DFT results

At the r2SCAN+rVV10 level, a random solid solution of ZrS2.667Se0.333 (#11) shows a mixing energy of 3.0 meV/atom, an interaction parameter of 0.041 eV per shared site, a density of 3.96 g/cm³ and a volume above Vegard's law of 0.2 %.
At the r2SCAN+rVV10 with independent particles and HSE06's gap, at long wavelengths level, AuNaKSb (#59) shows a long-wave birefringence by independent particles of 0.919 and a long-wave refractive index by independent particles of 3.14.
According to r2SCAN, Ni2YGe2 (#139) has a highest mode slope of 3.5 cm-1/GPa, a highest mode Gruneisen parameter of 1.71, a least Gruneisen parameter of modes from 50 cm-1 of 1.58 and a bulk modulus of 129 GPa.
At the r2SCAN level, Ag7PS6 (P213) shows a computed least direct gap of 1.34 eV.